Calculated properties

compound	space group	functional	remark	result
GaIn2P3Y6	C2/m	DFT (r2SCAN)	-	unit cell volume (24 atoms) 616.7 Å³
FH4K5	R-3m	SevenNet-l3i5 (machine-learned potential)	-	unit cell volume (hexagonal axes, Z = 3) 672.6 Å³
LaIn3	Pm-3m	r2SCAN+SOC	-	unit cell volume 108.2 Å³; number of atoms in the cell 4
AlCsGaRbS4	C2	r2SCAN+SOC	-	unit cell volume 482.9 Å³; number of formula units Z 2
NaPo2Y	P-3m1	r2SCAN+rVV10	-	conventional cell volume (4 atoms) 134.6 Å³
Ge3Si	P3m1	GFN1-xTB (tight binding)	-	unit-cell volume 94.91 Å³; number of formula units Z 1
CrMo2Pt6Zn3	Cmmm	DFT (r2SCAN)	not the ground state	unit-cell volume (24 atoms) 351.1 Å³; volume per atom 14.63 Å³
CsCl-type thallium iodide	Pm-3m	PBE0	-	unit cell volume (Z = 1) 77.14 Å³
D-type erbium(III) sulfide	-	MS2	-	cell volume 683.7 Å³; number of formula units Z 6
Mo4Se10Ta	P1	rev-vdW-DF2	-	volume of the unit cell 309.1 Å³; number of formula units Z 1
wurtzite FH4N	-	DFT (PBE)	-	unit-cell volume 123.4 Å³; number of atoms in the cell 12
Mg3Sr3As4P2	P-62m	MACE-MPA-0 (machine-learned potential)	-	unit cell volume (Z = 1) 300.6 Å³
high-temperature cubic barium sulfate	-	DFT (PBE)	-	volume of the conventional unit cell (Z = 4) 411.2 Å³; volume per atom 17.13 Å³
CeTh2O6	I4/mmm	r2SCAN+rVV10	-	unit cell volume 254.3 Å³; number of formula units Z 2; volume per atom 14.13 Å³
Ge5Nb2Ta2W	R-3m	DFT (PBEsol)	-	unit cell volume (hexagonal axes) 519.6 Å³; number of formula units Z 3
LaAu2	Imma	DFT (PBEsol)	-	cell volume (Z = 4) 275.0 Å³; volume per atom 22.91 Å³
wurtzite boron phosphide	P6_3mc	DFT (r2SCAN)	-	unit cell volume (Z = 2) 46.76 Å³; volume per atom 11.69 Å³
Cs3NiS3	C2/m	DFT (r2SCAN)	-	cell volume 960.4 Å³; number of formula units Z 4
Co2Mn3NiPb6	Cmmm	DFT (PBEsol)	-	unit cell volume (24 atoms) 450.0 Å³
CaGeNi	P2_1/c	DFT (r2SCAN)	-	unit cell volume (Z = 4) 230.6 Å³
Ca3LaMg2	Pmc2_1	DFT (r2SCAN)	-	unit cell volume (Z = 2) 418.9 Å³
rock-salt VN	Fm-3m	DFT (PBE)	-	volume of the conventional unit cell 69.96 Å³; number of atoms in the cell 8; volume per atom 8.745 Å³
NbTaZn6	Pmm2	DFT (r2SCAN)	-	unit-cell volume (8 atoms) 123.7 Å³
Co4GaNd	P6/mmm	DFT (r2SCAN)	-	unit-cell volume (18 atoms) 268.4 Å³; volume per atom 14.91 Å³
B4Fe2Nd3Ni9	P6/mmm	DFT (r2SCAN)	-	cell volume V 224.5 Å³; number of atoms in the cell 18
Ag2CuSn	Pmm2	DFT (LDA)	-	volume of the unit cell (8 atoms) 129.9 Å³
Cd2Ir	Fm-3m	DFT (LDA)	-	unit-cell volume 241.3 Å³; number of atoms in the cell 12
gamma′-GaSe	R-3m	HSE06+D3	-	unit cell volume (hexagonal axes, 12 atoms) 302.0 Å³
Cl2Li5P	P2/m	DFT (PBE)	-	conventional cell volume 295.2 Å³; number of formula units Z 2
Ba5CaGa2O2	I4/mmm	DFT (PBEsol)	-	cell volume 579.7 Å³; number of atoms in the cell 20
InTeCl (indium telluride chloride)	P3m1	HSE06+D3	-	volume of the unit cell (Z = 1) 102.6 Å³
SrS (strontium sulfide)	Pm-3m	DFT (r2SCAN)	-	volume of the conventional unit cell 48.70 Å³; number of formula units Z 1; volume per atom 24.35 Å³